ZnV2O6 (Pm) by r²SCAN => magnetization M 0.00 μB/atom
AsSr (P-62m, No. 189) by GGA-PBEsol => ρ 4.505 g/cc, nearest-neighbor distance averaged over all atoms 2.850 Å, cell parameter a 8.255 Å, unit-cell parameter c 6.091 Å, mean first-shell distance at the As site 2.560 Å
Cl₂Co₄Cs₃Se₄ (I4/mmm, No. 139) by r2SCAN+rVV10 => ρ 5.22 g/cc, ΔE vs. competing phases 74 meV per atom, crystal binding energy relative to isolated atoms 3.75 eV/atom, density of states at the Fermi level 0.27 per eV per atom
SnBiSbS4 (R3m), sheet, 1 layer by DFT-LDA => energy of cleavage 0.21 J m-2